Hf₄GeP₇ (space group Pm, No. 6)
functional: r²SCAN
unit cell volume (Z = 1): 199.3 Å³
volume per atom: 16.61 Å³

CdLi₂SiS₃Te (space group Cm, No. 8)
functional: MACE-MPA-0 (machine-learned potential)
unit cell volume (Z = 2): 373.1 Å³

RbPbIBr2 (space group Cmc21)
functional: r²SCAN
unit cell volume: 786.9 Å³
number of formula units Z: 4

BeRh₂Zr (space group Fm3̄m, No. 225)
functional: r²SCAN
unit cell volume: 230.6 Å³
number of atoms in the cell: 16